First-principles data

[DFT-r2SCAN] triclinic SrNb(BO3)2 (space group #2): dE_g/dP = -3.6 meV/GPa, calculated slope of E_g versus the natural logarithm of volume = 0.37 eV, calculated change in the smallest direct energy gap per unit volumetric strain = 0.10 eV, volume dependence of the magnetic moment, ∂ln m/∂ln V = 0.17, bulk modulus B = 103 GPa